Calculated properties

CsCl-type HgLi (Pm-3m) by PET-MAD-S 1.6 (machine-learned potential) => unit cell volume (2 atoms) 35.83 Å³
ordered Mg0.5Zn0.5SiP2 (I-4) by r2SCAN meta-GGA => volume of the conventional unit cell (16 atoms) 318.4 Å³
C54-Si2Ti by r2SCAN meta-GGA => cell volume V 335.3 Å³, number of atoms in the cell 24
SnBi2Te4 (R-3m) by r2SCAN+rVV10 => unit-cell volume (hexagonal axes) 716.7 Å³, number of atoms in the cell 21, volume per atom 34.13 Å³
SeZn (P63/mmc) by PET-OMAD-S (machine-learned potential) => volume of the conventional unit cell 74.04 Å³, number of atoms in the cell 4
Pb3Se4Zn (Amm2) by HSE06 hybrid DFT => cell volume V (Z = 2) 454.6 Å³
AgNO3 (R-3c) by LAK => cell volume (hexagonal axes, Z = 6) 399.1 Å³, volume per atom 13.30 Å³
KPbAs (P42/mmc) by optB88-vdW => cell volume (6 atoms) 224.1 Å³
At3Cd3P (Pm) by r2SCAN+rVV10 => conventional cell volume 258.9 Å³, number of atoms in the cell 7
Mg6SnZn (Amm2) by HISS => unit-cell volume (Z = 2) 347.8 Å³
CK2Pb2S (P3m1) by SevenNet-l3i5 (machine-learned potential) => unit-cell volume (6 atoms) 169.3 Å³
CCuKO3 (Ibca) by r2SCAN meta-GGA => volume of the conventional unit cell (Z = 8) 641.8 Å³
Sc3Zr3FeSb2 (P-62m) by r2SCAN meta-GGA => unit cell volume 199.7 Å³, number of formula units Z 1, volume per atom 22.19 Å³
In5AlN6 (R3) by SevenNet-l3i5 (machine-learned potential) => unit-cell volume (hexagonal axes) 542.2 Å³, number of atoms in the cell 36, volume per atom 15.06 Å³
GaIn2N3 (Cm) by MACE-MPA-0 (machine-learned potential) => unit cell volume 349.1 Å³, number of atoms in the cell 24
TlSi2BTe6 (P1) by HSEsol => unit cell volume 299.0 Å³, number of formula units Z 1, volume per atom 29.90 Å³
C3H7PO2 (P-1) by rVV10 => volume of the conventional unit cell (26 atoms) 262.2 Å³
ScHf3C2S2 (P3m1) by DFT (PBEsol) => unit-cell volume (8 atoms) 116.4 Å³, volume per atom 14.55 Å³
BBe2F2LiO3 (Ccc2) by r2SCAN+rVV10 => volume of the conventional unit cell (Z = 4) 456.1 Å³
O2V(R) by r2SCAN meta-GGA => unit cell volume (6 atoms) 58.34 Å³
zinc-blende AlAs (F-43m) by r2SCAN meta-GGA => conventional cell volume 183.1 Å³, number of atoms in the cell 8
CuGaP2SSi (P31) by r2SCAN+rVV10 => unit cell volume (18 atoms) 330.1 Å³
2-MnP4 by AM05 => unit cell volume (10 atoms) 140.8 Å³
AlIn3ScTe6Y (C2) by DFT-LDA => unit-cell volume 698.4 Å³, number of formula units Z 2
AgSbSn (F-43m) by r2SCAN meta-GGA => cell volume V (Z = 4) 315.3 Å³
In2SSb (P4/mmm) by HSE06 hybrid DFT => unit cell volume (Z = 1) 100.7 Å³, volume per atom 25.18 Å³
S2Sc6Te3 (C2) by optB88-vdW => volume of the conventional unit cell (22 atoms) 518.6 Å³
GeNiPdSi (Pm) by DFT (PBEsol) => cell volume 110.6 Å³, number of atoms in the cell 8
CaNi2O4 (Cmcm) by r2SCAN meta-GGA => cell volume (Z = 4) 274.7 Å³
CaF6Ge (R-3) by r2SCAN meta-GGA => volume of the conventional unit cell (hexagonal axes, Z = 3) 343.7 Å³, volume per atom 14.32 Å³
Co2FeSi (Pm-3m) by r2SCAN meta-GGA => cell volume (Z = 4) 175.4 Å³
B2Ga3Nb (P3m1) by r2SCAN meta-GGA => conventional cell volume 1057 Å³, number of formula units Z 13, volume per atom 13.55 Å³